Calculated properties

Ca2Bi2O2Se3 (space group No. 12) by r2SCAN shifted to the HSE06 gap with spin–orbit coupling => calculated excess of the optical onset over the energy gap 0.12 eV, direct optical absorption onset E_onset at 10 μm⁻¹ 1.70 eV, maximum theoretical PV efficiency for a 0.5-micrometer-thick absorber (direct absorption only) 27.5 %
TlAgHg2Cl8 (space group No. 2) by r2SCAN+rVV10 shifted to the HSE06 gap => calculated excess of the optical onset over the energy gap 0.62 eV, direct optical absorption onset E_onset at 10 μm⁻¹ 3.60 eV, 589 nm absorption coefficient due to k-conserving transitions 0.12 per μm, maximum theoretical PV efficiency for a 0.5-micrometer-thick absorber (direct absorption only) 10.4 %
BaGaAs (space group No. 156) by r2SCAN+rVV10 shifted to the HSE06 gap => calculated excess of the optical onset over the energy gap 0.49 eV, direct optical absorption onset E_onset at 10 μm⁻¹ 1.01 eV, 589 nm absorption coefficient due to k-conserving transitions 32 per μm, maximum theoretical PV efficiency for a 0.5-micrometer-thick absorber (direct absorption only) 9.5 %
SrCeAgSe2S (space group No. 63) by r2SCAN+rVV10 shifted to the HSE06 gap => calculated excess of the optical onset over the energy gap 0.55 eV, direct optical absorption onset E_onset at 10 μm⁻¹ 4.56 eV, 589 nm absorption coefficient due to k-conserving transitions 0.00 per μm, maximum theoretical PV efficiency for a 0.5-micrometer-thick absorber (direct absorption only) 2.7 %